Calculated properties

| formula | space group | method | remark | result |
|---|---|---|---|---|
| Mn<sub>3</sub>CuP<sub>2</sub>O<sub>9</sub> | P-1 | PBE+U | - | unit-cell volume (30 atoms) 366.3 Å³ |
| RaMnCrO<sub>4</sub> | Cc | DFT (r2SCAN) | - | unit-cell volume 472.6 Å³; number of atoms in the cell 28 |
| MgZrZn2 | Fm-3m | vdW-DF-cx | - | unit-cell volume 277.0 Å³; number of atoms in the cell 16 |
| C11b Cr<sub>2</sub>Al | I4/mmm | hybrid DFT (HSE06) | - | unit-cell volume 73.21 Å³; number of formula units Z 2 |
| RuIr<sub>5</sub>Ga<sub>4</sub> | P4/mmm | DFT (PBEsol) | - | unit-cell volume (10 atoms) 138.0 Å³ |
| GeC<sub>2</sub>N<sub>4</sub> | Pn-3m | PET-MAD-S 1.6+D3(BJ) (machine-learned potential) | - | unit-cell volume 317.1 Å³; number of atoms in the cell 14 |
| NaHS | I4/m | r2SCAN-L | - | unit-cell volume 399.4 Å³; number of formula units Z 8; volume per atom 16.64 Å³ |
| Ca<sub>3</sub>FeO | Pm-3m | DFT (PBEsol) | - | unit-cell volume (Z = 1) 105.6 Å³ |
| BaAgZn | P6<sub>3</sub>/mmc | DFT (r2SCAN) | - | unit-cell volume (Z = 2) 173.5 Å³ |
| YGaMoO<sub>6</sub> | P2<sub>1</sub>/c | r2SCAN+rVV10 | - | unit-cell volume (Z = 4) 524.2 Å³ |
| BaHfCl<sub>6</sub> | R-3 | DFT (PBE) | - | unit-cell volume (hexagonal axes) 783.8 Å³; number of atoms in the cell 24 |
| Pt8Bi2Te | P4/mmm | SevenNet-0 (machine-learned potential) | - | unit-cell volume 207.3 Å³; number of atoms in the cell 11 |
| NiAs-type MgTe | P63/mmc | hybrid DFT (HSE06) | - | unit-cell volume 104.5 Å³; number of atoms in the cell 4 |
| ScCu<sub>3</sub>Ga<sub>2</sub>O<sub>6</sub> | P-3m1 | DFT (r2SCAN) | - | unit-cell volume (12 atoms) 138.0 Å³ |
| LuTmIn<sub>2</sub> | Fm-3m | DFT (r2SCAN) | doubtful: the cell may not be fully relaxed | unit-cell volume 413.1 Å³; number of formula units Z 4; volume per atom 25.82 Å³ |
| Be<sub>3</sub>ZnO<sub>4</sub> | I-42m | r2SCAN+D3(BJ) | - | unit-cell volume (16 atoms) 127.1 Å³; volume per atom 7.942 Å³ |